DFT results

C13H12Br2N2OZn (space group No. 2) was studied in r2SCAN+rVV10, where its mean Bader basin volume (N) equals 11.6 Å³, its mean Bader basin volume (H) equals 6.6 Å³, its mean Bader basin volume (Zn) equals 13.0 Å³, its mean Bader basin volume (C) equals 10.5 Å³, its mean Bader basin volume (O) equals 15.4 Å³ and its mean Bader basin volume (Br) equals 41.7 Å³.

D022 Ni3V (+3.38% shear strain between [100] and [001]) was studied in GGA-PBEsol, where its theoretical band gap equals 0.0 eV.

Within r²SCAN, Hf5Sn3S (space group P63/mcm) is found to have a colour CIELAB (L*) of 75, a colour CIELAB (a*) of 1, a colour CIELAB (b*) of 3 and a colour CIELAB (C*) of 3.

Within r2SCAN+U, BaCaVO9P2 (space group No. 14) is found to have a Curie Weiss temperature of 1.1 K.

Within r2SCAN+rVV10, (H3O)2SO4·6H2O (space group No. 9) is found to have an electron effective mass of 0.56 m_e.

Within LDA, FeRuSrGe2 (space group No. 22) is found to have a theoretical band gap of 0.0 eV.

ordered Mg0.2Zn0.8S (space group No. 156) was studied in r²SCAN (remark: signs depend on the cell's orientation), where its ions' part of the Pockels coefficient (r33) equals 0.17 pm/V, its ions' part of the Pockels coefficient (r13) equals -0.19 pm/V, its ions' part of the Pockels coefficient (r51) equals -0.09 pm/V and its ions' part of the Pockels coefficient (r22) equals 0.15 pm/V.

Within HSE, AuIr3Ca2Ge4 (space group No. 115) is found to have a density of states within about 0.4 eV of the Fermi level of 0.455 states/eV per atom.

Within r2SCAN+U, Co(VO)2(PO4)2 (space group P21/c) (at 300 K) is found to have a lattice thermal conductivity of 4.5 W/(m K), an isotopically pure lattice thermal conductivity of 4.5 W/(m K), a lattice thermal conductivity in 100 nm grains of 3.3 W/(m K), a lattice thermal diffusivity of 1.8 mm²/s, an isochoric heat capacity of 2.44 MJ/(m³ K) and a heat capacity weighted anharmonic linewidth percent of frequency of 1.9.

The neutral H interstitial (H(i)) in ordered Cd0.75Zn0.25S (space group No. 9) (32-atom cell, from the pure elements) was studied in r²SCAN, where its formation energy equals 2.3 eV.

Within AM05, RuSrBa2S6 (space group No. 148) (remark: not the ground state) is found to have a magnetic moment of 0.3 μB/atom.

Sr3Sn2Si2 (space group Immm) was studied in r²SCAN, where its permittivity at 633 nm (ε1) equals 7.2 and its permittivity at 633 nm (ε2) equals 6.1.

Within r²SCAN, GaCdNd (space group No. 186) is found to have a volume of 24 Å³/atom.

Within HSE06 + spin-orbit coupling, electrons in K2P2S6 (space group Immm) is found to have a highest power factor over relaxation time (300 K) of 11 ×10¹⁰ W/(m K² s), a highest power factor over relaxation time (600 K) of 24 ×10¹⁰ W/(m K² s) and a highest power factor over relaxation time (900 K) of 31 ×10¹⁰ W/(m K² s).

Within r²SCAN, SnSr3S4 (space group No. 166) is found to have a bulk modulus of 54 GPa.

In2AlGaN4 (space group No. 7) was studied in DSH, where its theoretical band gap equals 2.6 eV.

Within r²SCAN, Cr3Sc2Si4 (space group No. 92) is found to have a theoretical band gap of 0.0 eV.

MoAlB MAB phase (space group Cmcm) was studied in HSE06 + spin-orbit coupling, where its undoped Seebeck coefficient (c, 300 K) equals -11 μV/K, its undoped Seebeck coefficient (c, 600 K) equals -16 μV/K and its undoped Seebeck coefficient (c, 900 K) equals -18 μV/K.

Within r²SCAN, Mn2TaTi (space group No. 123) is found to have a mean Bader charge (Ti) of 1.25 e, a mean Bader charge (Ta) of 0.52 e and a mean Bader charge (Mn) of -0.89 e.

Within RPBE, the (100) facet of Cd5Rb2As4 (space group No. 63) (remark: relaxed again to a volume 9% larger than its try's) is found to have an adsorption energy of H by RPBE of 0.43 eV, an adsorption energy of O by RPBE of 0.95 eV and an adsorption energy of H less that of O by RPBE of -0.53 eV.

Within r²SCAN, SnIn3Cu (space group No. 12) is found to have an interband ε2 (0.5 eV) of 174, an interband ε2 (0.75 eV) of 97, an interband ε2 (1 eV) of 68, an interband ε2 (1.25 eV) of 54, an interband ε2 (1.5 eV) of 42 and an interband ε2 (2 eV) of 22.

Within r²SCAN, PtCaF5 (space group No. 15) is found to have a hole mass (along c) of 0.44 m_e and a hole mass (along b) of 8.1 m_e.

WSn3Te2S2Se4 (space group No. 6) (on the lattice of Mo3WTe2S2Se4) was studied in r2SCAN+rVV10, where its density of states within about 0.4 eV of the Fermi level equals 0.404 states/eV per atom.

Al5AuSc6 (space group No. 65) was studied in r²SCAN, where its states at the Fermi level equals 0.52 per eV per atom.